Simulation summary

Within r2SCAN+rVV10, YAg(110) deposited on ZnAl₂S₄(110) (remark: this method failed a lab check: work of separation) is found to have a work of separation of 1.66 J/m².
Bi(0001)/CaF₂(111) was studied in r2SCAN+rVV10 (remark: this method failed a lab check: a work of adhesion's change between two substrates), where its work of separation equals 0.20 J/m², its work of adhesion (at most twice the metal's surface energy) equals 0.20 J/m² and its contact angle equals 110 degrees.
Within r2SCAN+rVV10, Cu(111)/YTaO₄(1̄11) (remark: this method failed a lab check: a work of adhesion's change between two substrates) is found to have a work of separation of 0.79 J/m², a work of adhesion (at most twice the metal's surface energy) of 0.79 J/m² and a contact angle of 125 degrees.
Within r2SCAN+rVV10, Pd(111)/Mo₂C(101) is found to have a work of separation of 3.88 J/m², a work of adhesion (at most twice the metal's surface energy) of 3.78 J/m², a contact angle of 0 degrees and a spacing of 1.91 Å.
Within r2SCAN+rVV10, I4/m Nb5Te4(110) on Ia-3 Y2O3(110) (remark: this method failed a lab check: work of separation) is found to have a work of separation of 0.72 J/m².
Within r2SCAN+rVV10, BaSnO₃(100) deposited on InGaAs₂(001) [zincblende (100)] is found to have a work of separation of 1.45 J/m², a shortest distance across of 1.85 Å and an interface dipole of 0.181 eV.
Sc₂C(0001) deposited on hexagonal Co(0001) was studied in r2SCAN+rVV10, where its work of separation equals 4.06 J/m², its shortest distance across equals 2.60 Å and its contact potential equals -0.73 eV.
Within r2SCAN+rVV10, P4/nmm LaOCl(001) on Fm-3m SrS(100) is found to have a work of separation of 0.689 J/m², a shortest distance across of 2.83 Å and an interface dipole of 1.01 eV.
Within r2SCAN+rVV10, ThIr₅(0001) deposited on Ca(111) is found to have a work of separation of 3.67 J/m², a shortest distance across of 2.84 Å and a contact potential of 2.39 eV.
Within r2SCAN+rVV10, NiB(010) deposited on Cu(110), fit 2 is found to have a work of separation of 3.00 J/m², a shortest distance across of 2.01 Å and a contact potential of 0.607 eV.
SnO(001) deposited on CuGaSe₂(110) was studied in r2SCAN+rVV10, where its work of separation equals 0.434 J/m², its shortest distance across equals 2.57 Å and its interface dipole equals -0.939 eV.
InTaO₄(110) deposited on CuAlS₂(110) was studied in r2SCAN+rVV10, where its work of separation equals 1.41 J/m², its shortest distance across equals 1.79 Å and its interface dipole equals -1.63 eV.
Ta₂B(101) deposited on SiO₂(101) [I4̄2d] was studied in r2SCAN+rVV10 (remark: this method failed a lab check: work of separation), where its work of separation equals 1.98 J/m².
Tl₂BeF₄(001) deposited on Si(100) was studied in r2SCAN+rVV10, where its work of separation equals 0.823 J/m², its shortest distance across equals 1.71 Å and its interface dipole equals -1.32 eV.
Within r2SCAN+rVV10, Mo(110)/Sc-terminated ScB₂(112̄1) is found to have a work of separation of 3.05 J/m², a work of adhesion (at most twice the metal's surface energy) of 3.05 J/m², a contact angle of 95 degrees and a spacing of 1.88 Å.
HfH₂(101) deposited on Ba₂ZrO₄(001) was studied in r2SCAN+rVV10 (remark: this method failed a lab check: work of separation), where its work of separation equals 0.94 J/m².
TlF₃(010) deposited on NdBO₃(011) was studied in r2SCAN+rVV10, where its work of separation equals 0.866 J/m², its shortest distance across equals 2.48 Å and its interface dipole equals 2.67 eV.
Pnma CaTiO3(010) on Pm-3m K3OI(100) was studied in r2SCAN+rVV10, where its work of separation equals 2.36 J/m², its shortest distance across equals 1.84 Å and its interface dipole equals 3.97 eV.
Within r2SCAN+rVV10, Fm-3m Ag(100) on Cmcm NiB(010) is found to have a work of separation of 2.91 J/m², a shortest distance across of 2.37 Å and a contact potential of -0.915 eV.
Within r2SCAN+rVV10, TiAlN₂(001) [rock salt (100)] deposited on TaIr₃(100) is found to have a work of separation of 3.96 J/m², a shortest distance across of 2.38 Å and a contact potential of -3.42 eV.
KSnAs(101̄0) deposited on LaYO₃(001) was studied in r2SCAN+rVV10, where its work of separation equals 0.977 J/m², its shortest distance across equals 2.11 Å and its interface dipole equals 0.0879 eV.
InP(111)B deposited on InSe(0001) [P6₃/mmc] was studied in r2SCAN+rVV10, where its work of separation equals 0.35 J/m², its shortest distance across equals 2.69 Å and its interface dipole equals 0.33 eV.
CuTe(001) deposited on BaSe₃(100) was studied in r2SCAN+rVV10 (remark: this method failed a lab check: work of separation), where its work of separation equals 0.22 J/m².
Within r2SCAN+rVV10, Fm-3m SrF2(111) on P-3m1 Ge2As2Te5(0001) is found to have a work of separation of 0.27 J/m², a shortest distance across of 3.67 Å and an interface dipole of 0.10 eV.